B2 AlRu by PBEsol → volume of the conventional unit cell (Z = 1) 26.36 Å³
orthorhombic Al2BeCu2Zr in Cmmm, no. 65 by r2SCAN → volume of the conventional unit cell (Z = 2) 167.9 Å³, volume per atom 13.99 Å³